Simulation summary

| Compound | Symmetry | Method | Remark | Result |
|---|---|---|---|---|
| glassy Fe59Co21Zr13Ga7 | - | r2SCAN | a learned potential made the glass | lattice vibrational entropy at 300 K 3.73 k_B per atom; zero-point energy 34.6 meV per atom |
| La4As2PSe | P2/m | r2SCAN+rVV10 | - | hull distance 6 meV per atom; cohesive energy of the solid 5.65 eV per atom; DOS(E_F) 0.26 per eV per atom; γ_band 4.80 mJ/(mol K²); ρ 5.91 g cm⁻³ |
| Al4AsSb3 | P-4m2 | PBEsol | - | lowest optical-branch frequency at the BZ center (negative for an imaginary mode) 55.34 cm-1; average linear CTE at 300 K 4.009 10⁻⁶/K; mode-averaged Grüneisen parameter at T = 300 K 0.507; C_p at 300 K 181.60 J/(mol K); entropy at 298.15 K 256.24 J/(mol K) |
| 76.1SnO2–13.6In2O3–10.2ZnO glass (mol%) | - | r2SCAN+rVV10 | a learned potential made the glass | lattice vibrational entropy at 300 K 2.45 k_B per atom; zero-point energy 66.4 meV per atom |